Computed values

tetragonal Sr₄CoCuAg₂N₂ (space group I4/mmm) was studied in SevenNet-l3i5 (machine-learned potential), where its cell volume (20 atoms) equals 452.1 Å³.
rhombohedral LiBaLaTeO₆ (space group R3) was studied in r²SCAN, where its cell volume (hexagonal axes) equals 392.4 Å³, its number of atoms in the cell equals 30 and its volume per atom equals 13.08 Å³.
TaNb3Ni4 (space group I4mm) was studied in GGA-PBEsol, where its cell volume equals 225.8 Å³ and its number of formula units Z equals 2.
Within HSEsol, triclinic Ba₁₅CuSn₈Te₂₄ (space group P1) is found to have a cell volume (Z = 1) of 1897 Å³.
Ruddlesden-Popper Ba2SnO4 (space group I4/mmm) was studied in SevenNet-l3i5 (machine-learned potential), where its cell volume equals 239.9 Å³ and its number of formula units Z equals 2.
trigonal Pd₃AuInSn (space group P3m1) was studied in HSE, where its cell volume (6 atoms) equals 102.6 Å³.
Within SevenNet-0+D3(BJ) (machine-learned potential), HfZrTi2O8 (space group I-4) is found to have a cell volume of 256.2 Å³ and a number of formula units Z of 2.
CsCl-type YMg was studied in r²SCAN, where its cell volume (Z = 1) equals 55.52 Å³ and its volume per atom equals 27.76 Å³.
Within PET-OMat-S (machine-learned potential), α-LaC₂ is found to have a cell volume (6 atoms) of 102.6 Å³ and a volume per atom of 17.10 Å³.
Within DFT-LDA, orthorhombic KAuSe (space group Cmcm) (remark: doubtful: it relaxed to a cell whose proportions differ from the given one's by over 8%) is found to have a cell volume (Z = 4) of 322.8 Å³.
tetragonal CsCu₄Sb₃ (space group P4/mmm) was studied in r²SCAN+rVV10, where its cell volume (8 atoms) equals 179.9 Å³ and its volume per atom equals 22.49 Å³.
Within mBEEF, NaLiAl2Te4 (space group I-4) is found to have a cell volume of 516.0 Å³, a number of atoms in the cell of 16 and a volume per atom of 32.25 Å³.
tetragonal SrBaAs (space group I4/mmm) was studied in GGA-PBEsol, where its cell volume (12 atoms) equals 400.5 Å³.
Within PET-OMAD-S (machine-learned potential), tetragonal Hg₃Zn₄Se₇ (space group I4̄m2) is found to have a cell volume of 698.0 Å³ and a number of formula units Z of 2.
monoclinic Y₄Th₃Te₁₂ (space group Cm) was studied in r²SCAN+D4, where its cell volume equals 1423 Å³ and its number of atoms in the cell equals 38.
rhombohedral GaB₃Sb₃P (space group R3m) was studied in MACE-MPA-0 (machine-learned potential), where its cell volume (hexagonal axes) equals 449.6 Å³ and its number of formula units Z equals 3.
tetragonal PbSnAs₂ (space group I4̄2d) was studied in GGA-PBEsol, where its cell volume (16 atoms) equals 452.2 Å³.
InAu2Al (space group P4/mmm) was studied in r²SCAN, where its cell volume equals 74.23 Å³ and its number of atoms in the cell equals 4.
Within PET-OMat-S (machine-learned potential), orthorhombic HgZn₃Se₂Te₂ (space group Pmm2) is found to have a cell volume of 226.0 Å³ and a number of atoms in the cell of 8.
Within r²SCAN+U, orthorhombic LiScVO₄ (space group Imma) is found to have a cell volume (Z = 4) of 308.3 Å³.
Within r²SCAN, triclinic KMnW₂O₈ (space group P1̄) is found to have a cell volume (24 atoms) of 310.1 Å³.
Ti2TaCo6Al3 (space group Pmm2) was studied in GGA-PBEsol, where its cell volume (12 atoms) equals 148.7 Å³.
Within GGA-PBEsol, monoclinic PdNi₂AsTe (space group P2₁/m) is found to have a cell volume of 162.0 Å³ and a number of atoms in the cell of 10.
orthorhombic Ni₂N (space group Pnnm) was studied in SevenNet-0 (machine-learned potential) (remark: doubtful: it relaxed to a cell whose proportions differ from the given one's by over 8%), where its cell volume (6 atoms) equals 56.49 Å³.
Within GGA-PBEsol, tetragonal V₃HfCN₃ (space group P4/mmm) is found to have a cell volume of 76.33 Å³ and a number of formula units Z of 1.
Within r²SCAN+D3(BJ), V8W (space group I4/mmm) is found to have a cell volume of 239.3 Å³ and a number of formula units Z of 2.
Within r²SCAN+rVV10, Ca3GeCl3 (space group Pm-3m) is found to have a cell volume of 189.9 Å³ and a number of atoms in the cell of 7.
Within r²SCAN, TlGaO3 (space group P63/mmc) is found to have a cell volume of 122.7 Å³ and a number of atoms in the cell of 10.
Within GGA-PBEsol, Zr2Ti2Si3 (space group C2/m) is found to have a cell volume (Z = 2) of 232.8 Å³ and a volume per atom of 16.63 Å³.
trigonal CrTaS₂Se₂ (space group P3m1) was studied in optB88-vdW, where its cell volume (6 atoms) equals 119.0 Å³ and its volume per atom equals 19.83 Å³.
rhombohedral Hf₂V₃Co (space group R3̄m) was studied in GGA-PBEsol, where its cell volume (hexagonal axes) equals 270.8 Å³ and its number of formula units Z equals 3.
trigonal CdZnSeS (space group P3m1) was studied in r²SCAN, where its cell volume equals 96.16 Å³ and its number of atoms in the cell equals 4.